{"formula": "HfBi", "sg": "Cmcm", "xc": "r²SCAN", "surface energy for the energetically favored orientation and termination [J m⁻²]": 0.57, "work function of the most stable termination of the lowest-energy surface [eV]": 4.49}